First-principles data

* CuGaSiSe4 in I-4: r2SCAN (remark: signs depend on the cell's orientation) ions' part of the Pockels coefficient (r41) -0.99 pm/V, ions' part of the Pockels coefficient (r63) -0.65 pm/V, ions' part of the Pockels coefficient (r51) 0.15 pm/V, ions' part of the Pockels coefficient (r13) 0.24 pm/V
* ordered MgGeAs1.5P0.5 in C2: r2SCAN (remark: signs depend on the cell's orientation) ions' part of the Pockels coefficient (r61) -0.67 pm/V, ions' part of the Pockels coefficient (r43) 0.63 pm/V, ions' part of the Pockels coefficient (r32) 0.53 pm/V, ions' part of the Pockels coefficient (r12) -0.67 pm/V, ions' part of the Pockels coefficient (r41) 0.44 pm/V, ions' part of the Pockels coefficient (r63) 0.25 pm/V